- Ni$_9$YCa$_2$ in No. 166: r2SCAN elastic constant C$_{11}$ 203 GPa, elastic constant C$_{12}$ 99.1 GPa, elastic constant C$_{13}$ 74.8 GPa, elastic constant C$_{33}$ 222 GPa, elastic constant C$_{44}$ 56.5 GPa, elastic constant C$_{14}$ 9.4 GPa
- NdIrSi3 in I4mm: r2SCAN elastic constant C$_{11}$ 227 GPa, elastic constant C$_{12}$ 75.9 GPa, elastic constant C$_{13}$ 90.7 GPa, elastic constant C$_{33}$ 246 GPa, elastic constant C$_{44}$ 70.6 GPa, elastic constant C$_{66}$ 62.0 GPa
- Ga$_2$Pd$_2$CaBa in No. 164: r2SCAN elastic constant C$_{11}$ 96.9 GPa, elastic constant C$_{12}$ 65.3 GPa, elastic constant C$_{13}$ 46.5 GPa, elastic constant C$_{33}$ 53.6 GPa, elastic constant C$_{44}$ 12.2 GPa, elastic constant C$_{14}$ 0.9 GPa
- AlMnCu$_2$Te$_4$ in No. 121: r2SCAN+rVV10 elastic constant C$_{11}$ 65.7 GPa, elastic constant C$_{12}$ 50.9 GPa, elastic constant C$_{13}$ 47.5 GPa, elastic constant C$_{33}$ 67.0 GPa, elastic constant C$_{44}$ 19.1 GPa, elastic constant C$_{66}$ 21.1 GPa
- RuV$_5$Ge$_2$ in No. 115: r2SCAN elastic constant C$_{11}$ 392 GPa, elastic constant C$_{12}$ 132 GPa, elastic constant C$_{13}$ 117 GPa, elastic constant C$_{33}$ 443 GPa, elastic constant C$_{44}$ 108 GPa, elastic constant C$_{66}$ 114 GPa
- Co$_3$GeSi$_2$ in No. 191: r2SCAN elastic constant C$_{11}$ 377 GPa, elastic constant C$_{12}$ 131 GPa, elastic constant C$_{13}$ 89.8 GPa, elastic constant C$_{33}$ 408 GPa, elastic constant C$_{44}$ 113 GPa
- Co$_2$Mn$_3$CrP$_6$O$_{24}$ in No. 1: r2SCAN+U elastic constant C$_{11}$ 235 GPa, elastic constant C$_{12}$ 111 GPa, elastic constant C$_{13}$ 105 GPa, elastic constant C$_{22}$ 235 GPa, elastic constant C$_{23}$ 105 GPa, elastic constant C$_{33}$ 236 GPa
- SnIn$_5$Mg$_6$ in No. 71: r2SCAN elastic constant C$_{11}$ 76.4 GPa, elastic constant C$_{12}$ 29.6 GPa, elastic constant C$_{13}$ 33.8 GPa, elastic constant C$_{22}$ 85.4 GPa, elastic constant C$_{23}$ 31.9 GPa, elastic constant C$_{33}$ 72.9 GPa